Simulation summary

r2SCAN+rVV10 predicts that CdZnTe2(100) [zincblende (110)] with a CoSb3(110) overlayer has a shortest nearest-neighbour distance across the interface of 2.48 Å. r2SCAN+rVV10 gives LaYO3(100) with a Ti3InN(110) overlayer a shortest nearest-neighbour distance across the interface of 1.85 Å and an interface dipole of 1.34 eV. r2SCAN+rVV10 gives BaGeO3(001) with a ZrRh3(111) overlayer a shortest nearest-neighbour distance across the interface of 2.13 Å and an interface dipole of 2.91 eV. r2SCAN+rVV10 predicts that MgO(100) with a TiW(100) [bcc (100)] overlayer has a shortest nearest-neighbour distance across the interface of 2.10 Å and an interface dipole of 2.36 eV. r2SCAN+rVV10 predicts that rhombohedral BaTiO3(11-20) with a NiAl(110) overlayer has a shortest nearest-neighbour distance across the interface of 1.81 Å and an interface dipole of 1.31 eV. r2SCAN+rVV10 gives BaMg2Sb2(10-11) with a NbRu(101) overlayer a shortest nearest-neighbour distance across the interface of 2.64 Å and an interface dipole of 1.53 eV. r2SCAN+rVV10 gives Bi2O2Se(103) with an Y3Al5O12(110) overlayer a shortest nearest-neighbour distance across the interface of 1.79 Å. r2SCAN+rVV10 predicts that I41md TaAs(001) on Cmc21 WP2(010) has a shortest nearest-neighbour distance across the interface of 2.41 Å.